First-principles data

With DFT (PBEsol), we obtain for ReFeRhGe [F-43m] a unit-cell volume of 214.3 Å³, a number of atoms in the cell of 16 and a volume per atom of 13.39 Å³.
Calculations on AuSe [C2/m] with revTPSS yield a unit cell volume of 186.4 Å³ and a number of formula units Z of 4.
Calculations on InGaSb2 [R-3m] with DFT (r2SCAN) yield a unit cell volume (hexagonal axes, 12 atoms) of 310.7 Å³ and a volume per atom of 25.89 Å³.
Calculations on TaNbMo2Ir4Si4 [Pm] with DFT (PBEsol) yield a unit cell volume (12 atoms) of 171.8 Å³ and a volume per atom of 14.32 Å³.
Calculations on Cs2PbMnBr6 [P-3m1] with DFT (r2SCAN) (remark: doubtful: two programs disagree under PBEsol) yield a volume of the unit cell (10 atoms) of 380.4 Å³.
Calculations on 1T-tin(IV) selenide with CHGNet 0.3.0+D3(BJ) (machine-learned potential) (remark: doubtful: it relaxed to a cell whose proportions differ from the given one's by over 8%) yield a unit-cell volume (3 atoms) of 73.63 Å³.
With DFT (PBEsol), we obtain for rock-salt cadmium sulphide [Fm-3m] a cell volume V (8 atoms) of 157.2 Å³.
Calculations on Rh3NiGa2 [Cmmm] with optPBE-vdW yield a unit cell volume (Z = 2) of 163.4 Å³.